First-principles data

Ra3SrZn2W2O12 (space group No. 160) by r2SCAN meta-GGA → nearest neighbours (W–O) 1.92 Å, nearest neighbours (Zn–O) 2.14 Å, nearest neighbours (Sr–O) 2.83 Å, nearest neighbours (Ra–O) 2.87 Å
VO(SO4)·6H2O (space group P-1) by r2SCAN+U+rVV10 → nearest neighbours (H–O) 0.97 Å, nearest neighbours (S–O) 1.47 Å, nearest neighbours (V–O) 1.60 Å
TiCuAl2 (space group No. 123) by r2SCAN meta-GGA → nearest neighbours (Cu–Al) 2.56 Å, nearest neighbours (Ti–Al) 2.81 Å
LiSr3TcO6 (space group No. 167) by r2SCAN meta-GGA → nearest neighbours (Tc–O) 1.97 Å, nearest neighbours (Li–O) 2.26 Å, nearest neighbours (Sr–O) 2.48 Å
NiSnOS (space group P-1) by r2SCAN meta-GGA → nearest neighbours (Ni–O) 1.98 Å, nearest neighbours (Sn–O) 2.05 Å, nearest neighbours (Ni–S) 2.31 Å
TaCoNiZn (space group F-43m) by r2SCAN meta-GGA → nearest neighbours (Co–Zn) 2.56 Å, nearest neighbours (Ta–Ni) 2.56 Å
Sc12Co5Sb (space group No. 71) by r2SCAN meta-GGA → nearest neighbours (Co–Co) 2.14 Å, nearest neighbours (Sc–Co) 2.48 Å, nearest neighbours (Sc–Sb) 3.12 Å
SrAl2As2O7 (space group R32) by r2SCAN meta-GGA → nearest neighbours (Al–O) 1.69 Å, nearest neighbours (As–O) 1.79 Å, nearest neighbours (Sr–O) 2.60 Å
YMg11Pd (space group No. 12) by r2SCAN meta-GGA → nearest neighbours (Mg–Pd) 2.80 Å, nearest neighbours (Mg–Mg) 2.84 Å, nearest neighbours (Y–Mg) 3.51 Å
In5ICl4 (space group C2/m) by r2SCAN+rVV10 → nearest neighbours (In–Cl) 2.78 Å, nearest neighbours (In–I) 3.37 Å
Pt4Ag7 (space group No. 8) by r2SCAN meta-GGA → nearest neighbours (Pt–Pt) 2.75 Å, nearest neighbours (Ag–Ag) 2.76 Å
CaAg5Zn7 (space group No. 44) by r2SCAN meta-GGA → nearest neighbours (Zn–Zn) 2.56 Å, nearest neighbours (Ag–Zn) 2.62 Å, nearest neighbours (Ag–Ag) 2.74 Å, nearest neighbours (Ca–Zn) 3.15 Å